α-Pt₂Si(101) on a tetragonal Sr₂ZnN₂(110) substrate; r2SCAN+rVV10; shortest interfacial contact distance: 1.77 Å; potential step due to the interface dipole: 2.33 eV
cubic carbon(100) on a tetragonal tungsten trioxide (001) substrate; r2SCAN+rVV10; shortest interfacial contact distance: 1.27 Å
hexagonal strontium(0001) on an A-type neodymium oxide (0001) substrate; r2SCAN+rVV10; shortest interfacial contact distance: 2.46 Å; potential step due to the interface dipole: 0.27 eV
rhombohedral Pd₂₀Te₇(011̄2) on a cubic indium antimonide (110) substrate; r2SCAN+rVV10; shortest interfacial contact distance: 2.55 Å; potential step due to the interface dipole: 0.14 eV
fcc gold(111) on a X₁-La₂SiO₅(101̄) substrate, lattice match 3; r2SCAN+rVV10; shortest interfacial contact distance: 2.42 Å; potential step due to the interface dipole: 1.09 eV
cubic YZn(110) on an orthorhombic strontium carbonate (001) substrate, lattice match 4; r2SCAN+rVV10; shortest interfacial contact distance: 2.37 Å; potential step due to the interface dipole: 3.57 eV
cubic cadmium sulfide (100) on an orthorhombic arsenic pentoxide (100) substrate; r2SCAN+rVV10; shortest interfacial contact distance: 1.67 Å
hexagonal magnesium diboride (0001) on an α-Mg₃Sb₂(0001) substrate; r2SCAN+rVV10; shortest interfacial contact distance: 2.22 Å
rutile ruthenium dioxide (100) on a hexagonal molybdenum ditelluride (0001) substrate; r2SCAN+rVV10; shortest interfacial contact distance: 3.07 Å; potential step due to the interface dipole: 0.891 eV
cubic yttrium hexaboride (110) on a cubic potassium magnesium fluoride (110) substrate, lattice match 2; r2SCAN+rVV10; shortest interfacial contact distance: 2.18 Å; potential step due to the interface dipole: 0.0258 eV
Fd-3m YPt2(110) on F-43m AlSb(110); r2SCAN+rVV10; shortest interfacial contact distance: 2.41 Å; potential step due to the interface dipole: -0.0565 eV
fcc thorium(111) on a rutile cobalt(II) fluoride (100) substrate; r2SCAN+rVV10; shortest interfacial contact distance: 2.29 Å; potential step due to the interface dipole: -1.27 eV
hexagonal tungsten mononitride (101̄2) on a hexagonal gadolinium indate (101̄0) substrate; r2SCAN+rVV10; shortest interfacial contact distance: 1.84 Å; potential step due to the interface dipole: 1.50 eV
Fm-3m Au(110) on F-43m NbFeSb(110); r2SCAN+rVV10; shortest interfacial contact distance: 2.56 Å; potential step due to the interface dipole: 0.823 eV
Cmcm NbB(111) on P-3m1 La2O2Se(0001); r2SCAN+rVV10; shortest interfacial contact distance: 1.95 Å; potential step due to the interface dipole: 1.63 eV
cubic vanadium nitride (100) on a cubic ScPtSb(110) substrate, lattice match 2; r2SCAN+rVV10; shortest interfacial contact distance: 2.16 Å; potential step due to the interface dipole: -0.468 eV